First-principles data

Crystal & Symmetry & Case & Theory & Remark & Result \\
\hline
Ga$_3$InPAs$_3$ & R3m & uniaxial [1$\bar{1}$00] strain of +3% & CHGNet 0.3.0 (machine-learned potential) & - & lowest Γ-point phonon frequency excluding acoustic modes (imaginary reported as negative) 16.20 cm-1 \\
ScSb$_2$ & I4/mcm & - & HSEsol & - & lowest Γ-point phonon frequency excluding acoustic modes (imaginary reported as negative) 34.45 cm-1 \\
BiZr$_2$ & I4/mmm & - & PBEsol & - & lowest Γ-point phonon frequency excluding acoustic modes (imaginary reported as negative) 56.91 cm-1 \\
GaLi$_3$ & Fm$\bar{3}$m & 3 GPa & AM05 & - & lowest Γ-point phonon frequency excluding acoustic modes (imaginary reported as negative) 242.8 cm-1 \\
Al$_3$Ir$_4$Ti & I4/mmm & - & HSE06 & doubtful: it relaxed to a cell whose proportions differ from the given one's by over 8% & lowest Γ-point phonon frequency excluding acoustic modes (imaginary reported as negative) 110.6 cm-1 \\
GaCuPdIr & F$\bar{4}$3m & 5 GPa & optPBE-vdW & - & lowest Γ-point phonon frequency excluding acoustic modes (imaginary reported as negative) 145.2 cm-1 \\
Bi$_2$Zn$_4$IBr & I$\bar{4}$ & - & PET-OMAD-S (machine-learned potential) & - & lowest Γ-point phonon frequency excluding acoustic modes (imaginary reported as negative) 18.32 cm-1 \\
In3GaP3As & Cm & +2.4% biaxial strain in the (001) plane & PET-MAD-S 1.6 (machine-learned potential) & - & lowest Γ-point phonon frequency excluding acoustic modes (imaginary reported as negative) 56.78 cm-1 \\
Pd$_3$Mg$_2$Sb & P$\bar{3}$m1 & under biaxial strain of +2.4% in the (0001) plane, other dimensions fixed & PBEsol & - & lowest Γ-point phonon frequency excluding acoustic modes (imaginary reported as negative) 56.82 cm-1 \\
TaHfYO$_6$ & P4$_2$nm & - & PBEsol & - & lowest Γ-point phonon frequency excluding acoustic modes (imaginary reported as negative) 66.80 cm-1; relative permittivity ε$_r$ (electronic contribution, averaged over directions) 4.849; zero-frequency electronic refractive index (directional average) 2.202; n$_e$ − n$_o$ 0.097 \\
CdScLaMg & F$\bar{4}$3m & - & HSE06 & - & lowest Γ-point phonon frequency excluding acoustic modes (imaginary reported as negative) 98.81 cm-1 \\
Ga$_2$Al$_3$As$_5$ & R3m & - & PBEsol & - & lowest Γ-point phonon frequency excluding acoustic modes (imaginary reported as negative) 43.71 cm-1 \\